| Compound | Symmetry | Functional | Remark | Result |
|---|---|---|---|---|
| triclinic Ba₃As₂P₄N₈O₆ | P1̄, triclinic | HSE06 hybrid DFT | - | unit-cell volume (23 atoms) 316.5 Å³ |
| monoclinic Ti₄Ta₄W₃ | C2/m, monoclinic | PET-OMat-S (machine-learned potential) | - | unit-cell volume 377.4 Å³; number of formula units Z 2 |
| Sc2Pd2Sn | P4/mbm | DFT (PBEsol) | - | unit-cell volume (10 atoms) 185.0 Å³ |
| monoclinic Li₂PdZnO₄ | P2/m, monoclinic | DFT (PBEsol) | - | unit-cell volume (8 atoms) 74.43 Å³ |
| triclinic Y₂Sc₂Ag₇Hg | P1, triclinic | DFT (PBEsol) | - | unit-cell volume 234.6 Å³; number of atoms in the cell 12 |
| Y3Au4Zn4 | Immm | r2SCAN meta-GGA | - | unit-cell volume (22 atoms) 440.9 Å³ |
| rhombohedral RbKSeBr₃Cl₃ | R3m, rhombohedral | PBE+D3(BJ) | - | unit-cell volume (hexagonal axes) 1609 Å³; number of formula units Z 6 |
| rhombohedral NaPF₆ | R3̄, rhombohedral | DFT (PBE) | - | unit-cell volume (hexagonal axes) 351.1 Å³; number of formula units Z 3; volume per atom 14.63 Å³ |
| monoclinic BaSrNb₄O₁₂ | P2/m, monoclinic | DFT (PBEsol) | - | unit-cell volume 242.1 Å³; number of atoms in the cell 18 |
| cubic BaSiCl₆ | Fm3̄m, cubic | DFT-LDA | - | unit-cell volume (Z = 4) 1090 Å³ |
| PbSe | Pm-3m | rVV10 | - | unit-cell volume (Z = 1) 54.39 Å³ |
| triclinic C₁₁H₈BrN₃O | P1̄, triclinic | PET-OMat-S+D3(BJ) (machine-learned potential) | - | unit-cell volume 510.6 Å³; number of atoms in the cell 48 |
| rhombohedral PbSnSe₂ | R3̄m, rhombohedral | SCAN | - | unit-cell volume (hexagonal axes, Z = 3) 337.0 Å³; volume per atom 28.09 Å³ |
| Pu2Rh2In | P4/mbm | r2SCAN meta-GGA | - | unit-cell volume 213.1 Å³; number of atoms in the cell 10 |
| NbSe2 | R-3m | r²SCAN+rVV10 | - | unit-cell volume (hexagonal axes) 203.0 Å³; number of atoms in the cell 9; volume per atom 22.55 Å³ |
| Ga4SbAs3 | P-43m | DFT (PBEsol) | - | unit-cell volume (8 atoms) 195.1 Å³ |
| HfPt2 | I4/mmm | r2SCAN meta-GGA | - | unit-cell volume 103.0 Å³; number of atoms in the cell 6; volume per atom 17.17 Å³ |
| monoclinic SnSiGe₂ | Pm, monoclinic | DFT (PBE) | - | unit-cell volume 307.2 Å³; number of formula units Z 3 |
| Pt2Pd2GeSi | Cm | SevenNet-l3i5 (machine-learned potential) | doubtful | unit-cell volume 392.6 Å³; number of formula units Z 4 |
| trigonal ZnSnN₂ | P3m1, trigonal | DFT (PBE) | - | unit-cell volume (4 atoms) 56.30 Å³ |
| tetragonal SrCaRu₂O₆ | I4̄2m, tetragonal | DFT (PBE) | - | unit-cell volume 241.6 Å³; number of formula units Z 2; volume per atom 12.08 Å³ |
| rhombohedral Cd₅Se₃Te₂ | R3m, rhombohedral | PET-MAD-S 1.6 (machine-learned potential) | - | unit-cell volume (hexagonal axes) 940.7 Å³; number of formula units Z 3; volume per atom 31.36 Å³ |
| orthorhombic AgAlS₂ | Fdd2, orthorhombic | PET-OMat-S (machine-learned potential) | - | unit-cell volume (Z = 8) 692.3 Å³ |
| Ba2BiSbO6 | R-3 | MACE-MPA-0 (machine-learned potential) | - | unit-cell volume (hexagonal axes, Z = 3) 489.5 Å³ |
| hexagonal Co₃Au₃Sn₂ | P6̄m2, hexagonal | PET-OMat-S (machine-learned potential) | - | unit-cell volume (Z = 1) 131.2 Å³ |
| monoclinic TlV₄Se₄S₄ | Cm, monoclinic | r2SCAN meta-GGA | - | unit-cell volume (26 atoms) 636.7 Å³ |
| orthorhombic Ti₂V₂CN₃ | Cmmm, orthorhombic | HSE06 hybrid DFT | - | unit-cell volume (Z = 2) 143.9 Å³ |
| trigonal AgRhS₂ | P3̄m1, trigonal | PET-OMAD-S (machine-learned potential) | - | unit-cell volume 66.01 Å³; number of formula units Z 1; volume per atom 16.50 Å³ |
| monoclinic BaZr₂F₁₀ | C2/c, monoclinic | PBE0 | - | unit-cell volume (52 atoms) 1047 Å³ |
| tetragonal SrCuF₄ | I4/mcm, tetragonal | r2SCAN meta-GGA | - | unit-cell volume (Z = 4) 339.3 Å³; volume per atom 14.14 Å³ |
| ZnSnF6 | Fm-3m | DFT (PBEsol) | - | unit-cell volume 508.6 Å³; number of atoms in the cell 32 |
| Ti2Se2STe | P3m1 | DFT-LDA | - | unit-cell volume (6 atoms) 128.0 Å³ |